Calculated properties

When Y2Ga7 (P-3m1) is calculated with r²SCAN, the elastic shear modulus is 32.3 GPa, the tensile modulus is 85.4 GPa, the Poisson ratio is 0.32, the calculated density is 6.51 g/cm³, the bulk modulus of elasticity is 78.4 GPa and the universal elastic anisotropy index is 2.0. We ran r²SCAN on LaIn3 (Pm-3m) and found that its CIELAB lightness is 89, its a* value is -1, its color parameter b* is 4 and its chroma (C*_ab) is 4. We ran LDA on RhAsO4 (Cmmm) and found that its electronic DOS in a window of about ±0.2 eV centered on the Fermi energy is 0.186 states/eV per atom. We ran PBEsol on TaWRu3 (Cmcm) (remark: without LO-TO splitting) and found that its top zone-centre optical mode is 249 1/cm. When Ti2Ga5 (P4/mbm) is calculated with r²SCAN, the elastic shear modulus is 72 GPa and the tensile modulus is 176 GPa. We ran r²SCAN on K2B2S7 (C2/c) and found that its energy above hull (E_hull) is 0.0 meV per atom, its energy of cohesion is 3.93 eV/atom and its calculated density is 2.13 g/cm³. When 1T-SiTe2 (P-3m1) is calculated with r2SCAN+rVV10, the bulk resistivity times mean free path along the axis where the product is largest is 92.2 ×10⁻¹⁶ Ω m². When cubic Si(111) covered by cubic Mg2Ge(111) is calculated with r2SCAN+rVV10 with HSE06 band edges, the valence band offset ΔE_v (positive if lower in Si) is 0.23 eV and the conduction band offset ΔE_c (positive if lower in Si) is -0.46 eV.